Crystal  Case  Method  Remark  Formation energy with Fermi level in mid gap [eV]
monoclinic TaBiBa2O6  interstitial H atom (H_i), defect formation energy minimized over growth conditions  r²SCAN with HSE06 band edges  The perfect crystal gains by a distortion that a defect or a carrier set off in another calculation, so it is probably unstable at 0 K, and these numbers are for the undistorted form  1.41